First-principles data

| Crystal | Method | Remark | Result |
|---|---|---|---|
| Fm3̄m Cu(111)/Pm3̄m YZn(111) junction | r2SCAN+rVV10 | - | interface separation energy 2.93 J m⁻²; closest atomic contact across the interface 2.44 Å; ΔΦ (Cu relative to YZn) 1.15 eV |
| I4₁md NbP(101)/F4̄3m CdS(110) junction | r2SCAN+rVV10 | this method failed a lab check: work of separation | interface separation energy 1.66 J m⁻² |
| P6₃/mmc V₂AlC(0001)/F4̄3m AlAs(110) junction | r2SCAN+rVV10 | this method failed a lab check: work of separation | interface separation energy 2.88 J m⁻² |
| P3̄1m BaSb₂O₆(112̄0)/I4₁/amd HfSiO₄(110) junction | r2SCAN+rVV10 | - | interface separation energy 1.73 J m⁻²; closest atomic contact across the interface 1.62 Å; interface dipole -0.37 eV |
| YVO₄(110) (zircon type) with a RuAl(110) overlayer | r2SCAN+rVV10 | this method failed its lab check | work of interfacial separation per unit area 1.04 J m⁻²; effective work of adhesion min(W_sep, 2γ_metal) 1.04 J m⁻²; contact angle θ 128 deg |
| Fm3̄m Rb₂PtCl₆(100)/Fm3̄m YN(100) junction | r2SCAN+rVV10 | - | interface separation energy 0.283 J m⁻²; closest atomic contact across the interface 2.81 Å; interface dipole 0.401 eV |
| F-43m HfPdSn(110) on F-43m HoNiSb(110) | r2SCAN+rVV10 | - | interface separation energy 3.74 J m⁻²; closest atomic contact across the interface 2.55 Å; interface dipole 0.85 eV |
| Im3̄m Nb(110)/Pnma SrTa₂O₆(100) junction | r2SCAN+rVV10 | this method failed a lab check: work of separation | interface separation energy 1.61 J m⁻² |
| P6/mmm LaGa₂(0001)/P2₁ HfZrO₄(001) [ferroelectric hafnia (100)] junction | r2SCAN+rVV10 | this method failed a lab check: work of separation | interface separation energy 1.83 J m⁻² |
| I4/mmm Ba₂ZnN₂(001)/Pbca ZnSb(010) junction | r2SCAN+rVV10 | - | interface separation energy 0.57 J m⁻²; closest atomic contact across the interface 3.47 Å; interface dipole -1.93 eV |
| Pnma Sb₂Se₃(101)/Fm3̄m CeO₂(110) junction | r2SCAN+rVV10 | - | interface separation energy 0.33 J m⁻²; closest atomic contact across the interface 2.94 Å; interface dipole 0.32 eV |
| R3̄c InBO₃(101̄4)/P4₁2₁2 TeO₂(100) junction | r2SCAN+rVV10 | - | interface separation energy 0.742 J m⁻²; closest atomic contact across the interface 2.18 Å; interface dipole 1.17 eV |